Computed values

With r2SCAN+rVV10, we obtain for Rb3HoSc2Te6 in C2/m an electron effective mass m* of 0.64 m₀.
Calculations on ZnAl4O7 in C2/c with r2SCAN yield a Frohlich constant for electrons of 2.97, a binding energy of the electron polaron of 172 meV, a conduction-band polaron mass of 0.77 m₀ and a mean LO phonon frequency ωLO of 56 meV.
With r2SCAN+U, we obtain for ZnMn3(P2O7)2 in P21/c a hole mass 17° off [101] of 32 m₀ and a hole eff. mass (b direction) of 41 m₀.
Calculations on InPSeS3 in P1 with r2SCAN+rVV10 and r2SCAN yield a Frohlich constant for electrons of 1.70, a binding energy of the electron polaron of 46 meV, a conduction-band polaron mass of 1.6 m₀, a hole Fröhlich coupling constant of 1.41, a stabilisation energy of the hole polaron of 38 meV and a h⁺ polaron eff. mass of 1.0 m₀.
With r2SCAN, we obtain for Sr3CaO4 in Cmmm a hole Fröhlich coupling constant of 4.51, a stabilisation energy of the hole polaron of 285 meV, a h⁺ polaron eff. mass of 6.3 m₀ and a mean LO phonon frequency ωLO of 59 meV.
Calculations on the 193Ir Mössbauer spectrum of TiFeIr4Zn2 in P4/mmm with r2SCAN yield an Ir isomer shift δ (vs. Ir metal) of -0.31 mm/s.
With r2SCAN, we obtain for the (101) surface of UTeS in Pnma (ending in Te over U) an isotropic part of the surface stress tensor (positive for tension) of 0.6 N/m.
With r2SCAN, we obtain for Ga4ZnSc in Immm a L* of 86, a CIELAB a* of -1, a CIE 1976 b* coordinate of -2 and a CIELAB chroma C* of 3.
Calculations on CdSb2Se4 in C2/m with r2SCAN yield an average volume per atom of 31 Å3/atom.
With r2SCAN+rVV10, we obtain for amorphous Ti21.4Bi14.3O64.3 (remark: a learned potential made the glass) a density of 6.18 g/cm3.
Calculations on a (101)-oriented slab of Hf3Si2 (with a thickness of about 8 Å) with HSE06 yield a vacuum work function of 3.7 eV.
With r2SCAN, we obtain for HfZr4C4 in C2/c a density of 7.55 g/cm3, a decomposition energy (negative if stable) of -1 meV/atom, a cohesive energy Ec of 7.59 eV atom⁻¹ and a Fermi-level density of states of 0.25 per eV per atom.
With r2SCAN, we obtain for Pd3Sr2O8 in R-3m (at T = 300 K) a lattice thermal conductivity (kL) of 19 W m⁻¹ K⁻¹, an isotope-pure lattice thermal conductivity (LTC) of 20 W m⁻¹ K⁻¹, a lattice contribution to the thermal conductivity with 100 nm grains of 10 W m⁻¹ K⁻¹, a lattice thermal diffusivity of 8.5 mm²/s, a volumetric specific heat at constant volume of 2.26 MJ/(m³ K) and a heat-capacity-weighted anharmonic linewidth-to-frequency ratio in percent of 0.69.
With r2SCAN+U, we obtain for Mg2FePtO6 in R3 a shear modulus μ of 77.8 GPa, an E of 202 GPa, a Poisson's ratio σ of 0.30, a density of 6.28 g/cm3, a modulus of hydrostatic compression of 166 GPa and a universal anisotropy index A^U of 0.06.
With r2SCAN, we obtain for AgRuY3 in C2/m an elastic constant C44 of 15.5 GPa, an elastic constant C55 of 8.8 GPa, an elastic constant C66 of 13.0 GPa, an elastic constant C15 of -3.7 GPa, an elastic constant C25 of -0.3 GPa and an elastic constant C35 of -0.9 GPa.
Calculations on RuNi3Y2As4 in P-4m2 with r2SCAN yield an Y-4d N(EF) per eV per Y atom of 0.25, a Ni-3d N(EF) per eV per Ni atom of 0.20, a Ru-4d N(EF) per eV per Ru atom of 0.56, an As-4s N(EF) per eV per As atom of 0.018 and an As-4p N(EF) per eV per As atom of 0.13.
Calculations on Ir3NiY2P4 in P-4m2 with r2SCAN yield a ΔEf of -1.1 eV atom⁻¹.
With r2SCAN, we obtain for IrMgSc in I4mm a real part of the relative permittivity at 633 nm of -0.57 and an imaginary part of the relative permittivity at 633 nm of 13.
With r2SCAN, we obtain for GaCuY2Ge2 in Pmm2 an Y-4d N(EF) per eV per Y atom of 0.77, a Cu-3d N(EF) per eV per Cu atom of 0.098, a Ga-4s N(EF) per eV per Ga atom of 0.016, a Ga-4p N(EF) per eV per Ga atom of 0.15, a Ge-4s N(EF) per eV per Ge atom of 0.010 and a Ge-4p N(EF) per eV per Ge atom of 0.12.
Calculations on Hf2CoRhAs2 in Pm with r2SCAN + spin-orbit coupling yield a spin splitting of the valence band of 3 meV, a valence-band spin-splitting constant of 0.08 eV Å and an energy separation of the spin-split conduction bands of 1 meV.
With r2SCAN + spin-orbit coupling, we obtain for Al2Pt9Cr in P4/mmm a Cr orbital moment for magnetization along the c axis of 0.101 μB.
Calculations on Sc5Co2Sn in I4/mcm with r2SCAN yield a density of electronic states at εF of 0.63 per eV per atom.
With r2SCAN+rVV10, we obtain for SnSr4Te5 in I4/mmm a Sn–Te nearest-neighbor distance of 3.24 Å and a Sr–Te nearest-neighbor distance of 3.28 Å.
With r2SCAN, we obtain for HfMgSc3 in P21/m a Hf-site μ_spin magnitude (incl. SOC) of 0.23 μB.